DFT results

[scattering in proportion to the density of states in r2SCAN with spin-orbit coupling] N3Nb2Ta [P-6m2], temperature: 300: Seebeck coefficient without doping at 300 K, with scattering in proportion to the density of states = -31 μV/K